DFT results

1. GaCr2Se4 (gallium chromium selenide) in Fd-3m: DFT-r2SCAN λ_dip (reflectance) 450 nm, minimum reflectance of the dip 25 %
2. breyite (calcium metasilicate), Si interstitial: DFT-HSE06 (−2/−1) defect level above the top of the valence band 5.05 eV, (−2/−1) defect level below the bottom of the conduction band 1.56 eV
3. Ag4Au5Mn intermetallic in P2/m: BEEF-vdW (remark: not the ground state) net spin moment 0.42 μB per atom
4. CoCu2Al4, (100) film, about 12 Å thick (on the ordered crystal's own axes): HSEsol computed band gap 0.00 eV
5. YSc2Au4In intermetallic in R-3m: DFT-r2SCAN mean Bader atomic volume of yttrium 14.8 Å³, mean Bader atomic volume of scandium 11.4 Å³, mean Bader atomic volume of gold 26.9 Å³, mean Bader atomic volume of indium 18.7 Å³
6. CaCdO2 (calcium cadmium oxide) in P4/mmm, (1 1 0)-oriented surface: DFT-r2SCAN γ_surf 0.76 J m⁻²
7. Sr3Pd7Cu2 intermetallic in R-3m: DFT-r2SCAN absorption cross section per unit volume of a small sphere in water from 400 to 700 nm 18 μm²/μm³, absorption cross section per unit volume of a small sphere in water from 700 to 1350 nm 4.3 μm²/μm³
8. Cs4PrAc3S8 (cesium praseodymium actinium sulfide) in R-3m: r²SCAN+rVV10 mean atomic volume 33.8 A^3/atom
9. zinc fluoride in Pbcn, holes: HSE06+SOC thermopower at 300 K for a doping level of 1e+18 cm⁻³ 869 μV/K, thermopower at 300 K for a doping level of 1e+19 cm⁻³ 671 μV/K, thermopower at 300 K for a doping level of 1e+20 cm⁻³ 473 μV/K, thermopower at 300 K for a doping level of 1e+21 cm⁻³ 276 μV/K
10. Ge18Sb19Se45Te18 glass: r²SCAN+rVV10 (remark: a learned potential made the glass; this method failed its lab check; its conductivities tend to be low) vibrational thermal conductivity at 600 K in the Allen–Feldman model 0.140 W m⁻¹ K⁻¹
11. LaMgSi2 (lanthanum magnesium silicide) in I41/amd: DFT-r2SCAN main component Vzz of the EFG tensor at La -1.21 ×10²¹ V/m², quadrupole asymmetry parameter for lanthanum 0.99, modulus of the lanthanum nuclear quadrupole coupling e²Qq/h 6.02 MHz, highest La NQR frequency 1.15 MHz, main component Vzz of the EFG tensor at Mg 0.35 ×10²¹ V/m², quadrupole asymmetry parameter for magnesium 0.53
12. Nb2Sn in Cmmm, on the lattice of Hf2Sn: AM05 density of states N(E) averaged over approximately EF ± 0.2 eV 0.721 states/eV per atom